Task: estimate the MACE-MPA-0 (machine-learned potential) result for zincblende SiC (+1% biaxial strain in the (111) plane, other dimensions held).
Answer: lowest ω_opt(Γ) (< 0 if imaginary) 725.8 cm⁻¹

Task: estimate the r2SCAN result for kesterite Cu2ZnSnSe4 [No. 82].
Answer: compression modulus 64 GPa

Task: estimate the r2SCAN result for Sm2ThS5 [No. 62].
Answer: density-of-states mass of conduction electrons 0.75 m_0, electron effective density of states (Nc) at 300 K 1.6e+19 cm^-3, energy difference between the first and second conduction bands 0.36 eV, hole effective mass 1.0 m_0, mh* (DOS) 2.2 m_0 and Nv at 300 K 8.3e+19 cm^-3

Task: estimate the r2SCAN result for BiMg2SbO6 [No. 146].
Answer: electron Fröhlich coupling constant 2.22, Eb (electron polaron) 148 meV, electron polaron mass 1.2 m_0, valence-band Fröhlich constant 4.37, E_bind of the hole polaron 304 meV and effective LO phonon energy ħω_LO 65 meV

Q: What does r2SCAN give for Y3RhPt2Ga2Sn [No. 38]?
A: The 400–700 nm absorption cross section per volume of a sphere in water in the small-particle limit is 13 μm²/μm³ and the 700–1350 nm absorption cross section per volume of a sphere in water in the small-particle limit is 7.5 μm²/μm³.

Task: estimate the r2SCAN result for Pd9AuBi2 [P4/mmm].
Answer: lightness in the CIE L*a*b* color space 85, colour parameter a* -1, colour coordinate b* 3 and chroma C* 3

Task: estimate the HSE06 with spin–orbit coupling result for CB electrons in ordered Mg0.75Cd0.25S [No. 215].
Answer: maximum S²σ/τ at 300 K 2.1 ×10¹⁰ W/(m K² s), maximum S²σ/τ at 600 K 5.6 ×10¹⁰ W/(m K² s) and maximum S²σ/τ at 900 K 10 ×10¹⁰ W/(m K² s)

Q: What does r²SCAN+rVV10 give for RbNaInBr3 [No. 11]?
A: The hull distance is 87 meV per atom, the cohesive energy Ec is 2.94 eV/atom and the ρ_calc is 3.38 g/cc.